DFT results

Q: What does r²SCAN give for MgCdSi2P4 [I-4]?
A: The mean coefficient of linear thermal expansion at T = 300 K is 4.040 10⁻⁶/K, the overall Grueneisen parameter (T = 300 K) is 0.598, the C_p at 300 K is 167.92 J/(mol K) and the S(298.15 K) is 191.68 J/(mol K).